Calculated properties

* AgAuGa₄Pt₂ in Pm: PBEsol cell volume (Z = 1) 131.5 Å³
* Cr2ZnGe in C2/m: r2SCAN volume of the unit cell (40 atoms) 606.8 Å³, volume per atom 15.17 Å³
* Cr2AlC in C2/m: MS-PBEl (remark: doubtful) conventional cell volume 90.11 Å³, number of formula units Z 2
* HgMoO₄ in C2/c: CHGNet 0.3.0 (machine-learned potential) conventional cell volume (24 atoms) 354.1 Å³, volume per atom 14.76 Å³
* Ga₄IrRh₃Sr₂ in P4̄m2: r2SCAN unit cell volume (10 atoms) 190.2 Å³, volume per atom 19.02 Å³
* tetragonal Si₂Y: HISS unit-cell volume 227.0 Å³, number of atoms in the cell 12
* Se₆TaY in Pm: PBE+D3(BJ) cell volume V (8 atoms) 182.5 Å³
* MgMnTa₂ in P4/nmm: r2SCAN conventional cell volume (Z = 20) 1380 Å³, volume per atom 17.25 Å³
* HfTaSi in Pnma: PBEsol cell volume V (12 atoms) 206.5 Å³, volume per atom 17.21 Å³
* normal spinel Mg2SnO4 in Fd-3m: SOGGA11 cell volume 648.1 Å³, number of atoms in the cell 56
* HfO₈Sn₃ in Pmmm: PET-OMAD-S (machine-learned potential) cell volume 130.5 Å³, number of formula units Z 1
* Pd₅Sn₂ in Ibam: PET-OMAD-S (machine-learned potential) unit cell volume 458.9 Å³, number of formula units Z 4, volume per atom 16.39 Å³
* AlPdPrPt in P6₃mc: PBEsol unit cell volume (Z = 2) 152.6 Å³, volume per atom 19.07 Å³
* HgPo in P4₂/mnm: r2SCAN+rVV10 volume of the conventional unit cell (8 atoms) 321.4 Å³
* AgLuSn in P6̄2m: PBE unit cell volume 206.8 Å³, number of atoms in the cell 9, volume per atom 22.98 Å³
* AsCuGeS in R3m: r2SCAN+rVV10 cell volume V (hexagonal axes, Z = 3) 237.6 Å³, volume per atom 19.80 Å³
* C₃₄H₃₂N₂O₄ in P1̄: r2SCAN+rVV10 unit cell volume (Z = 1) 634.3 Å³
* LuZn₂ in P6/mmm: HSE06 unit cell volume 58.52 Å³, number of atoms in the cell 3
* Al2SiO5 in Pnnm: r2SCAN cell volume (32 atoms) 342.1 Å³, volume per atom 10.69 Å³
* Au₃Mg₂W in P4/mmm: r2SCAN volume of the unit cell 101.2 Å³, number of atoms in the cell 6
* MnTi2O4 in Fd-3m: PBEsol volume of the unit cell (Z = 8) 606.6 Å³
* MgWO4 in Cmcm: SCAN volume of the unit cell 311.3 Å³, number of atoms in the cell 24, volume per atom 12.97 Å³
* AuBiBrK in P3̄m1: r2SCAN cell volume (Z = 2) 339.8 Å³
* Cd₂Zr in I4/mmm: PET-OMAD-S (machine-learned potential) volume of the unit cell 121.9 Å³, number of formula units Z 2, volume per atom 20.32 Å³
* Cs2(SH)Cl in P4/nmm: r2SCAN+rVV10 unit-cell volume (10 atoms) 290.1 Å³, volume per atom 29.01 Å³
* CaTlInBr4 in Cm: r2SCAN+rVV10+SOC unit cell volume (14 atoms) 462.6 Å³, volume per atom 33.04 Å³
* CSi₃ in R3m: PET-MAD-S 1.6 (machine-learned potential) unit cell volume (hexagonal axes, Z = 3) 174.7 Å³, volume per atom 14.56 Å³
* CaC2 in P3121: r2SCAN volume of the conventional unit cell (Z = 3) 147.4 Å³
* AlGa₃N₄ in P4̄3m: r2SCAN volume of the unit cell 89.03 Å³, number of formula units Z 1
* GaSb: LDA unit cell volume (Z = 4) 222.2 Å³
* CrRh₈ in I4/mmm: r2SCAN unit cell volume 242.3 Å³, number of atoms in the cell 18, volume per atom 13.46 Å³
* Zr13N15 in C2/m: r2SCAN conventional cell volume (Z = 2) 728.6 Å³